Calculated properties

r2SCAN meta-GGA gives Ti5MoRh4 intermetallic (P4/mmm, No. 123) a hull distance of 50 meV/atom, a cohesive energy of 5.78 eV/atom, a DOS at the Fermi level of 0.83 per eV per atom, a bare electronic specific heat coefficient γ of 19.5 mJ/(mol K²) and a theoretical density of 8.31 g/cm3. r2SCAN meta-GGA gives scandium palladium germanide (ScPdGe) (P-62m, No. 189) a heat capacity at constant volume (50 K) of 21.6 J/(mol K), a heat capacity at constant volume (100 K) of 48.3 J/(mol K), a heat capacity at constant volume (200 K) of 66.0 J/(mol K), a heat capacity at constant volume (298 K) of 70.8 J/(mol K), a heat capacity at constant volume (600 K) of 73.8 J/(mol K) and a heat capacity at constant volume (1000 K) of 74.4 J/(mol K). PBEsol+DMFT predicts that gadolinium cobalt telluride (Gd6CoTe2) (P-62m, No. 189) (uniaxially strained by -3% along [0001]) has a Sommerfeld coefficient of 20.304 mJ/(mol K²). r2SCAN meta-GGA predicts that Sc4IrZn2Al intermetallic (R-3m, No. 166) has a hull distance of 6 meV/atom, a cohesive energy of 4.36 eV/atom, a DOS at the Fermi level of 0.53 per eV per atom, a bare electronic specific heat coefficient γ of 10.08 mJ/(mol K²), a theoretical density of 6.07 g/cm3 and a formation energy E_f calculated with spin–orbit coupling (SOC) of -0.638 eV/atom. r2SCAN meta-GGA predicts that ScSn2 (I41/amd) has a heat capacity at constant volume (50 K) of 30.9 J/(mol K), a heat capacity at constant volume (100 K) of 56.1 J/(mol K), a heat capacity at constant volume (200 K) of 69.3 J/(mol K), a heat capacity at constant volume (298 K) of 72.3 J/(mol K), a heat capacity at constant volume (600 K) of 74.1 J/(mol K) and a heat capacity at constant volume (1000 K) of 74.7 J/(mol K). r2SCAN meta-GGA predicts that lanthanum yttrium scandium oxide (LaY3Sc4O12) (Pm, No. 6) has a S_vib at 50 K of 22 J/(mol K), a S_vib at 100 K of 90 J/(mol K), a S_vib at 200 K of 252 J/(mol K), a S_vib at 298 K of 396 J/(mol K), a S_vib at 600 K of 702 J/(mol K) and a S_vib at 1000 K of 946 J/(mol K). r2SCAN meta-GGA gives CaAg2In4 intermetallic (Pnma, No. 62) a hull distance of 11 meV/atom, a cohesive energy of 2.77 eV/atom, a DOS at the Fermi level of 0.31 per eV per atom, a bare electronic specific heat coefficient γ of 5.11 mJ/(mol K²) and a theoretical density of 7.20 g/cm3. r²SCAN+rVV10 predicts that non-crystalline HZO (Zr:Hf = 91:9) (remark: a learned potential made the glass) has a lattice vibrational entropy at 300 K of 2.25 k_B per atom and an energy of zero-point motion of 68.2 meV/atom. PBEsol+DMFT predicts that Zr2IrCo (R-3m) (+0.75% shear strain between [110] and [001]) has a Sommerfeld coefficient of 17.712 mJ/(mol K²). PBEsol+DMFT predicts that the (101) surface of NaFeP (P4/nmm) (9.8 Å film) has a Sommerfeld coefficient of 13.209 mJ/(mol K²). r2SCAN meta-GGA gives CrSiAsO (Pmc21) a heat capacity at constant volume (50 K) of 15.2 J/(mol K), a heat capacity at constant volume (100 K) of 41.6 J/(mol K), a heat capacity at constant volume (200 K) of 69.6 J/(mol K), a heat capacity at constant volume (298 K) of 82.0 J/(mol K), a heat capacity at constant volume (600 K) of 94.0 J/(mol K) and a heat capacity at constant volume (1000 K) of 97.6 J/(mol K). r2SCAN meta-GGA predicts that Y2O2(CN2) (P-3m1) has a S_vib at 50 K of 5.6 J/(mol K), a S_vib at 100 K of 28.0 J/(mol K), a S_vib at 200 K of 81.2 J/(mol K), a S_vib at 298 K of 126.7 J/(mol K), a S_vib at 600 K of 225.4 J/(mol K) and a S_vib at 1000 K of 306.6 J/(mol K). r²SCAN+rVV10 predicts that nickel palladium telluride (Ni2PdTe6) (P-31m, No. 162) has a hull distance of 4 meV/atom, a cohesive energy of 3.53 eV/atom, a DOS at the Fermi level of 0.46 per eV per atom, a bare electronic specific heat coefficient γ of 9.81 mJ/(mol K²), a theoretical density of 7.84 g/cm3 and a formation energy E_f calculated with spin–orbit coupling (SOC) of -0.273 eV/atom. r2SCAN meta-GGA predicts that Ca2Ag12Ga5 (R-3m) has a hull distance of 65 meV/atom, a cohesive energy of 2.92 eV/atom, a DOS at the Fermi level of 0.25 per eV per atom, a bare electronic specific heat coefficient γ of 11.0 mJ/(mol K²) and a theoretical density of 7.99 g/cm3. r2SCAN meta-GGA gives Ca2Ir2Cu intermetallic (Immm, No. 71) a hull distance of 1 meV/atom, a cohesive energy of 4.87 eV/atom, a DOS at the Fermi level of 0.34 per eV per atom, a bare electronic specific heat coefficient γ of 4.00 mJ/(mol K²), a theoretical density of 8.74 g/cm3 and a formation energy E_f calculated with spin–orbit coupling (SOC) of -0.400 eV/atom. r²SCAN+rVV10 gives tin disulfide (SnS2) (R-3m, No. 166) a S_vib at 50 K of 9.9 J/(mol K), a S_vib at 100 K of 27.6 J/(mol K), a S_vib at 200 K of 62.4 J/(mol K), a S_vib at 298 K of 88.2 J/(mol K), a S_vib at 600 K of 137.7 J/(mol K) and a S_vib at 1000 K of 175.5 J/(mol K). When SnS2 (P-3m1) is measured, the standard entropy is 87 J/(mol K) (298 K). r2SCAN meta-GGA predicts that silver scandium selenide (AgScSe2) (P212121, No. 19) has a heat capacity at constant volume (50 K) of 41.2 J/(mol K), a heat capacity at constant volume (100 K) of 73.2 J/(mol K), a heat capacity at constant volume (200 K) of 91.6 J/(mol K), a heat capacity at constant volume (298 K) of 96.0 J/(mol K), a heat capacity at constant volume (600 K) of 98.8 J/(mol K) and a heat capacity at constant volume (1000 K) of 99.6 J/(mol K). r2SCAN meta-GGA gives Sc13Ni6In (R-3m) a hull distance of 0.0 meV/atom, a cohesive energy of 4.51 eV/atom, a DOS at the Fermi level of 0.93 per eV per atom, a bare electronic specific heat coefficient γ of 43.6 mJ/(mol K²) and a theoretical density of 4.55 g/cm3. r2SCAN meta-GGA predicts that La3InAl8 intermetallic (R3m, No. 160) has a hull distance of 113 meV/atom, a cohesive energy of 3.96 eV/atom, a DOS at the Fermi level of 0.63 per eV per atom, a bare electronic specific heat coefficient γ of 17.9 mJ/(mol K²) and a theoretical density of 4.73 g/cm3. r2SCAN meta-GGA predicts that WCrMnAl (F-43m) has a hull distance of 128 meV/atom, a cohesive energy of 4.60 eV/atom, a DOS at the Fermi level of 0.74 per eV per atom, a bare electronic specific heat coefficient γ of 7.00 mJ/(mol K²), a theoretical density of 10.08 g/cm3 and a formation energy E_f calculated with spin–orbit coupling (SOC) of -0.026 eV/atom. r2SCAN meta-GGA predicts that LaAu4InAl2 (R-3m) has a hull distance of 94 meV/atom, a cohesive energy of 3.96 eV/atom, a DOS at the Fermi level of 0.31 per eV per atom, a bare electronic specific heat coefficient γ of 5.84 mJ/(mol K²), a theoretical density of 10.93 g/cm3 and a formation energy E_f calculated with spin–orbit coupling (SOC) of -0.579 eV/atom. harmonic phonons (r²SCAN+U, with PBEsol+U's Born charges) gives Cu2NiSiO5 (C2/m, No. 12) a r2SCAN+U vibrational entropy S_vib at 298 K of 159.3 J/(mol K), a phonon heat capacity at 298 K in the harmonic approximation (r2SCAN+U) of 161.1 J/(mol K), a lowest phonon frequency at cell-doubling wave vectors (r2SCAN+U, negative if imaginary) of 57 cm-1, an ω_upper/ω_lower of the lowest-lying phonon gap (r2SCAN+U, 1 if none) of 1.28, a highest Γ-point phonon frequency without LO-TO splitting (r2SCAN+U) of 970 cm-1 and a r2SCAN+U most negative phonon frequency (0 if no imaginary modes) of 0 cm-1. r2SCAN meta-GGA predicts that ZrPt3 (P63/mmc) has a hull distance of 21 meV/atom, a cohesive energy of 6.78 eV/atom, a DOS at the Fermi level of 0.18 per eV per atom, a bare electronic specific heat coefficient γ of 1.68 mJ/(mol K²), a theoretical density of 17.24 g/cm3 and a formation energy E_f calculated with spin–orbit coupling (SOC) of -1.066 eV/atom. r2SCAN meta-GGA gives Zr3Ir4 intermetallic (R-3, No. 148) a hull distance of 75 meV/atom, a cohesive energy of 7.36 eV/atom, a DOS at the Fermi level of 0.65 per eV per atom, a bare electronic specific heat coefficient γ of 10.71 mJ/(mol K²), a theoretical density of 14.25 g/cm3 and a formation energy E_f calculated with spin–orbit coupling (SOC) of -0.831 eV/atom. r2SCAN meta-GGA gives Zn3Ga12Al intermetallic (P-1, No. 2) a hull distance of 104 meV/atom, a cohesive energy of 2.53 eV/atom, a DOS at the Fermi level of 0.30 per eV per atom, a bare electronic specific heat coefficient γ of 11.2 mJ/(mol K²) and a theoretical density of 6.29 g/cm3. r2SCAN meta-GGA gives Ba6ZnIn2 intermetallic (P42/mnm, No. 136) a hull distance of 24 meV/atom, a cohesive energy of 2.38 eV/atom, a DOS at the Fermi level of 0.56 per eV per atom, a bare electronic specific heat coefficient γ of 11.97 mJ/(mol K²) and a theoretical density of 4.71 g/cm3. r2SCAN meta-GGA predicts that Rb2Hg7 (P-3m1) has a hull distance of 0.0 meV/atom, a cohesive energy of 0.77 eV/atom, a DOS at the Fermi level of 0.32 per eV per atom, a bare electronic specific heat coefficient γ of 6.75 mJ/(mol K²), a theoretical density of 9.26 g/cm3 and a formation energy E_f calculated with spin–orbit coupling (SOC) of -0.247 eV/atom. r2SCAN meta-GGA gives HfZrZn2Ga intermetallic (Amm2, No. 38) a hull distance of 72 meV/atom, a cohesive energy of 3.96 eV/atom, a DOS at the Fermi level of 0.40 per eV per atom, a bare electronic specific heat coefficient γ of 4.75 mJ/(mol K²), a theoretical density of 9.03 g/cm3 and a formation energy E_f calculated with spin–orbit coupling (SOC) of -0.394 eV/atom. PBEsol+DMFT gives cubic Laves phase ZrCo2 (under biaxial strain of +0.5% in the (001) plane) a Sommerfeld coefficient of 13.572 mJ/(mol K²). r2SCAN meta-GGA gives strontium palladium silicide (SrPd6Si4) (P-6m2, No. 187) a hull distance of 5 meV/atom, a cohesive energy of 4.81 eV/atom, a DOS at the Fermi level of 0.33 per eV per atom, a bare electronic specific heat coefficient γ of 8.7 mJ/(mol K²) and a theoretical density of 8.05 g/cm3. r2SCAN meta-GGA predicts that BaCaSn intermetallic (Pnma, No. 62) has a heat capacity at constant volume (50 K) of 40.8 J/(mol K), a heat capacity at constant volume (100 K) of 61.8 J/(mol K), a heat capacity at constant volume (200 K) of 71.1 J/(mol K), a heat capacity at constant volume (298 K) of 73.2 J/(mol K), a heat capacity at constant volume (600 K) of 74.4 J/(mol K) and a heat capacity at constant volume (1000 K) of 74.7 J/(mol K). r2SCAN meta-GGA gives HfPdAl intermetallic (P-62c, No. 190) a hull distance of 0.0 meV/atom, a cohesive energy of 5.45 eV/atom, a DOS at the Fermi level of 0.41 per eV per atom, a bare electronic specific heat coefficient γ of 2.91 mJ/(mol K²), a theoretical density of 9.99 g/cm3 and a formation energy E_f calculated with spin–orbit coupling (SOC) of -0.770 eV/atom.